Computed values

According to PET-MAD, harmonic, at constant volume, on a structure that the potential relaxed and DFT didn't, NiAuSn2Bi4 in C2/m has a harmonic phonon heat capacity at 298 K calculated with a machine-learned potential of 195.2 J/(mol K).